DFT results

ErMn6Sn6 [P6/mmm] was studied in r²SCAN, where its largest sphere-integrated spin magnetic moment (4f moments omitted) equals 3.63 μ_B and its energy change from the most favourable altermagnetic order to the most favourable competing order equals -85 meV per magnetic atom.